Ba₄AgAuO₆ in Cmcm, silver-on-barium antisite (AgBa), reduced coordinates (0.35, 0, 0), position 8e by r²SCAN with HSE06 band edges -> acceptor level (0/-1) above E_v 0.66 eV, acceptor level (0/-1) below E_c 2.40 eV, transition level (-1/-3) above E_v 2.27 eV, transition level (-1/-3) below E_c 0.79 eV
Cu₂HgGeSe₂S₂ in C2, substitutional lithium impurity at the mercury site (LiHg) by r²SCAN with HSE06 band edges -> acceptor level (0/-1) above E_v 0.02 eV, acceptor level (0/-1) below E_c 0.74 eV
Rb₂TbScTe₄ in P2/m, substitutional iron impurity at the scandium site (FeSc) by DD-RSH-CAM (remark: 4f levels left out) -> acceptor level (0/-1) above E_v 0.35 eV, acceptor level (0/-1) below E_c 1.76 eV
monoclinic ZrO₂, aluminum-scandium pair (AlZr–ScZr) by PBE0 (remark: the host may rearrange around Al_Zr–Sc_Zr(0)) -> transition level (0/-2) above E_v 1.73 eV
GaAlF6 in R-3, F vacancy by DFT-HSE06 (remark: further charges may be stable) -> transition level (+1/-1) above E_v 6.58 eV, transition level (+1/-1) below E_c 2.34 eV
Sr₂CuO₂Br in R3̄m, copper-on-strontium antisite (CuSr) by r²SCAN with HSE06 band edges -> acceptor level (0/-1) above E_v 1.81 eV, acceptor level (0/-1) below E_c 2.37 eV
cubic Sc₂O₃, oxygen vacancy (VO) by DD-RSH-CAM -> double acceptor level (-1/-2) above E_v 6.70 eV, double acceptor level (-1/-2) below E_c 0.59 eV
high-temperature clinoenstatite (MgSiO₃), substitutional aluminum impurity at the silicon site (AlSi) by DFT-HSE06 -> acceptor level (0/-1) above E_v 1.49 eV, acceptor level (0/-1) below E_c 5.10 eV
rock-salt CaSe in Fm3̄m, substitutional europium impurity at the calcium site (EuCa) by DFT-HSE06 -> donor level (+1/0) above E_v 0.69 eV, donor level (+1/0) below E_c 2.27 eV
TiSiO4 in F-43m, interstitial Si by r²SCAN with HSE06 band edges (remark: further charges may be stable) -> double donor level (+2/+1) above E_v 2.37 eV, double donor level (+2/+1) below E_c 3.49 eV, donor level (+1/0) above E_v 4.40 eV, donor level (+1/0) below E_c 1.45 eV
SrLa₂S₂F₄ in I4/mmm, substitutional yttrium impurity at the strontium site (YSr) by DFT-HSE06 (remark: further charges may be stable) -> donor level (+1/0) above E_v 2.70 eV, donor level (+1/0) below E_c 0.04 eV
ZnO in P63mc, In on Zn's site, site 2b at 1/3 2/3 0.17 by r²SCAN with HSE06 band edges (remark: further charges may be stable) -> donor level (+1/0) above E_v 2.41 eV, donor level (+1/0) below E_c 0.03 eV; vs experiment: ZnO (wurtzite, P63mc): defect level below the conduction band = 63.2 meV (for In, donor, Zn site, liquid-helium temperature)
Ag₂CdSiSe₄ in I4̄2m, substitutional indium impurity at the cadmium site (InCd) by r²SCAN+rVV10 with HSE06 band edges (remark: further charges may be stable) -> transition level (+1/-1) above E_v 1.30 eV, transition level (+1/-1) below E_c 0.10 eV
YBiO₄ in P2/c, yttrium vacancy (VY) by DFT-HSE06 -> triple donor level (+3/+2) above E_v 0.74 eV, triple donor level (+3/+2) below E_c 1.42 eV, double donor level (+2/+1) above E_v 0.99 eV, double donor level (+2/+1) below E_c 1.17 eV, transition level (-1/-3) above E_v 1.93 eV, transition level (-1/-3) below E_c 0.23 eV
Ag₂Ti₄O₉ in C2/m, hydrogen in an interstitial position (Hᵢ) by DD-RSH-CAM -> donor level (+1/0) above E_v 2.85 eV, donor level (+1/0) below E_c 1.39 eV, acceptor level (0/-1) above E_v 4.08 eV
Ba₃(PO₄)₂ in R3̄m, oxygen vacancy (VO), Wyck. 18h, x/a = 0.15, y/b = 0.85, z/c = 0.57 by DD-RSH-CAM (remark: further charges may be stable) -> transition level (+2/0) above E_v 4.66 eV, transition level (+2/0) below E_c 4.39 eV
WMoS₄ in P3̄m1, substitutional niobium impurity at the molybdenum site (NbMo) by r²SCAN+rVV10 with HSE06 band edges -> acceptor level (0/-1) above E_v 0.10 eV, acceptor level (0/-1) below E_c 1.25 eV
Sr₃ScP₃ in P2₁/c, substitutional magnesium impurity at the scandium site (MgSc) by DFT-HSE06 (remark: further charges may be stable) -> transition level (+3/-1) above E_v 0.46 eV, transition level (+3/-1) below E_c 1.89 eV
Cu₆SnWS₈ in F4̄3m, tungsten vacancy (VW) by DFT-HSE06 -> acceptor level (0/-1) above E_v 0.31 eV, acceptor level (0/-1) below E_c 1.29 eV, double acceptor level (-1/-2) above E_v 1.40 eV, double acceptor level (-1/-2) below E_c 0.20 eV
Rb₂Hg₃S₄ in Ibam, substitutional lithium impurity at the mercury site (LiHg), 4a (0, 0, 0.25) by DFT-HSE06 -> transition level (+1/-1) above E_v 0.98 eV, transition level (+1/-1) below E_c 1.75 eV
Sn2O3 in R-3, F on O's site by DD-RSH-CAM (remark: further charges may be stable) -> transition level (+1/-1) above E_v 2.47 eV, transition level (+1/-1) below E_c 1.42 eV
MgO in Fm3̄m, gallium-gallium pair (GaMg–GaMg) by DFT-HSE06 -> transition level (+2/0) above E_v 5.26 eV, transition level (+2/0) below E_c 1.28 eV, transition level (0/-2) above E_v 5.95 eV, transition level (0/-2) below E_c 0.59 eV
Te₂SO₇ in Pmn2₁, oxygen vacancy (VO), 2a (0, 0.06, 0.91) by DD-RSH-CAM (remark: The perfect crystal gains by a distortion that a defect or a carrier set off in another calculation, so it is probably unstable at 0 K, and these numbers are for the undistorted form) -> transition level (+2/0) above E_v 2.59 eV, transition level (+2/0) below E_c 3.03 eV, acceptor level (0/-1) above E_v 3.64 eV, acceptor level (0/-1) below E_c 1.98 eV
CuIn₃P₂Te₂ in P4̄m2, substitutional carbon impurity at the phosphorus site (CP) by DFT-HSE06 -> acceptor level (0/-1) above E_v 0.04 eV, acceptor level (0/-1) below E_c 0.76 eV
CsYCdSe₃ in Cmcm, substitutional gadolinium impurity at the cadmium site (GdCd) by DFT-HSE06 (remark: 4f levels left out) -> donor level (+1/0) above E_v 2.60 eV, donor level (+1/0) below E_c 0.53 eV, acceptor level (0/-1) above E_v 3.10 eV, acceptor level (0/-1) below E_c 0.04 eV
double perovskite Ba₂InNbO₆, indium-on-barium antisite (InBa) by r²SCAN with HSE06 band edges -> transition level (+1/-1) above E_v 2.56 eV, transition level (+1/-1) below E_c 2.56 eV
MgSnAsP in I2₁2₁2₁, substitutional oxygen impurity at the phosphorus site (OP) by DFT-HSE06 -> donor level (+1/0) above E_v 0.63 eV, donor level (+1/0) below E_c 1.08 eV, acceptor level (0/-1) above E_v 0.96 eV, acceptor level (0/-1) below E_c 0.75 eV
thortveitite (Sc₂Si₂O₇), substitutional aluminum impurity at the silicon site (AlSi) by r²SCAN with HSE06 band edges -> donor level (+1/0) above E_v 0.23 eV, donor level (+1/0) below E_c 6.16 eV, acceptor level (0/-1) above E_v 1.28 eV, acceptor level (0/-1) below E_c 5.11 eV
CaMgSi₂O₆ in C2/c, substitutional fluorine impurity at the oxygen site (FO), 8f lattice site located at 0.13, 0.1, 0.69 by DFT-HSE06 -> transition level (+1/-1) above E_v 5.10 eV, transition level (+1/-1) below E_c 1.40 eV
Cu₂CdSiSe₃S in Cm, substitutional fluorine impurity at the sulfur site (FS) by r²SCAN with HSE06 band edges -> transition level (+1/-1) above E_v 1.52 eV, transition level (+1/-1) below E_c 0.15 eV
AgIn5S8 in F-43m, interstitial S by DD-RSH-CAM -> transition level (+4/+3) above E_v 0.20 eV, transition level (+4/+3) below E_c 1.08 eV, donor level (+1/0) above E_v 0.69 eV, donor level (+1/0) below E_c 0.59 eV
Na₂Te₂O₅ in C2/c, substitutional magnesium impurity at the sodium site (MgNa), 8f lattice site located at 0.05, 0.02, 0.41 by r²SCAN with HSE06 band edges -> donor level (+1/0) above E_v 2.91 eV, donor level (+1/0) below E_c 1.18 eV, acceptor level (0/-1) above E_v 3.09 eV, acceptor level (0/-1) below E_c 1.00 eV